Simulation summary

formula & symmetry & case & theory & remark & result & measured \\
\hline
monoclinic ZnMgHgS$_2$Se & Pm, monoclinic & - & HSE & - & highest zone-centre vibration of the computed cell 342.1 cm⁻¹; energy of mixing from HgZn2S2Se and HgMg2S2Se in the R3m structure 4.017 meV/atom & - \\
Sc2CoGa & P4/mmm & - & r²SCAN & doubtful & highest zone-centre vibration of the computed cell 265.7 cm⁻¹ & - \\
Hg2MnZnS2Se2 & P1 & +3% biaxial strain in the (001) plane, other dimensions held & r²SCAN & - & highest zone-centre vibration of the computed cell 257.2 cm⁻¹; largest spin moment on one atom 4.433 μB; energy relative to the unstrained cell 16.46 meV/atom; mean in-plane stress, positive in tension 3.354 GPa & - \\
orthorhombic BiIn$_2$PO$_8$ & Immm, orthorhombic & - & r²SCAN & - & highest zone-centre vibration of the computed cell 780.7 cm⁻¹ & - \\
tetragonal TaZrSi & I4/mmm, tetragonal & - & PET-MAD-S 1.6 (machine-learned potential) & - & highest zone-centre vibration of the computed cell 336.1 cm⁻¹ & - \\
monoclinic Zn$_4$Cs$_2$Rb$_2$AsP$_3$ & Cm, monoclinic & - & HSE & - & highest zone-centre vibration of the computed cell 327.9 cm⁻¹; energy of mixing from RbCsZn2P2 and RbCsZn2As2 in the P-3m1 structure 2.705 meV/atom & - \\
monoclinic PbSbO$_2$Br & P2$_1$/m, monoclinic & - & r²SCAN & - & highest zone-centre vibration of the computed cell 578.3 cm⁻¹ & - \\
rhombohedral Ga$_2$Al$_4$SbAs$_5$ & R3, rhombohedral & - & HSE & - & highest zone-centre vibration of the computed cell 362.2 cm⁻¹; energy of mixing from Al2GaSb3 and Al2GaAs3 in the R3 structure 18.46 meV/atom & - \\
Ba3Sr2CaF6 & C2/m & - & r²SCAN & - & highest zone-centre vibration of the computed cell 291.7 cm⁻¹; energy of mixing from BaCaF2 and BaSrF2 in the R-3m structure 1.942 meV/atom & - \\
orthorhombic ordered PbGe$_{1.5}$Si$_{1.5}$ & Amm2, orthorhombic & - & HSE & - & highest zone-centre vibration of the computed cell 363.5 cm⁻¹ & - \\
monoclinic AlKSeS & C2, monoclinic & - & PET-MAD-S 1.6 (machine-learned potential) & - & highest zone-centre vibration of the computed cell 503.7 cm⁻¹ & - \\
orthorhombic AgNa$_2$K$_3$Te$_3$ & Amm2, orthorhombic & - & SevenNet-l3i5 (machine-learned potential) & - & highest zone-centre vibration of the computed cell 149.2 cm⁻¹ & - \\
MnO & Cmc21 & - & r²SCAN & - & highest zone-centre vibration of the computed cell 498.6 cm⁻¹; largest spin moment on one atom 4.079 μB & MnO (Fm-3m): ordered moment = 5 μB (for Mn, neutron diffraction) \\
orthorhombic Ga$_2$AlNi$_3$Fe$_3$Ta$_3$ & Imm2, orthorhombic & - & SevenNet-0 (machine-learned potential) & - & highest zone-centre vibration of the computed cell 299.3 cm⁻¹; energy of mixing from TaFeNiAl and TaFeNiGa in the F-43m structure -3.555 meV/atom & - \\
BaHOBr & P3m1 & - & r²SCAN+D4 & - & highest zone-centre vibration of the computed cell 3731 cm⁻¹ & - \\
Li4Sr3Sn2N6 & C2/m & - & r²SCAN & - & highest zone-centre vibration of the computed cell 706.9 cm⁻¹ & - \\
rhombohedral BiNaS$_2$ & R-3m, rhombohedral & - & PET-OMat-S (machine-learned potential) & - & highest zone-centre vibration of the computed cell 252.6 cm⁻¹ & - \\
zinc-blende InN & - & - & r²SCAN & - & highest zone-centre vibration of the computed cell 573.1 cm⁻¹ & - \\
Cr2SnGe3 & Amm2 & - & r²SCAN & - & highest zone-centre vibration of the computed cell 288.4 cm⁻¹; energy of mixing from CrSn2 and CrGe2 in the I4/mmm structure 55.08 meV/atom & - \\
orthorhombic Ni$_2$MgSb & Immm, orthorhombic & - & MACE-MPA-0 (machine-learned potential) & - & highest zone-centre vibration of the computed cell 260.6 cm⁻¹ & - \\
orthorhombic HfCaO$_3$ & Cmcm, orthorhombic & - & HSE & - & highest zone-centre vibration of the computed cell 743.5 cm⁻¹ & - \\
tetragonal Cu$_2$SrSiS$_4$ & P-42c, tetragonal & - & PET-OMat-S (machine-learned potential) & - & highest zone-centre vibration of the computed cell 465.3 cm⁻¹; energy relative to the I-42m order 122.3 meV/atom & - \\
rhombohedral ordered Ba$_{0.5}$Ca$_{0.5}$Se & R-3m, rhombohedral & - & r²SCAN & - & highest zone-centre vibration of the computed cell 206.6 cm⁻¹ & - \\
tetragonal Li$_3$SbSe$_4$ & I-42m, tetragonal & - & r²SCAN & - & highest zone-centre vibration of the computed cell 354.8 cm⁻¹ & - \\
orthorhombic CdCaSrAsP & Cmc2$_1$, orthorhombic & - & HSE & - & highest zone-centre vibration of the computed cell 275.3 cm⁻¹ & - \\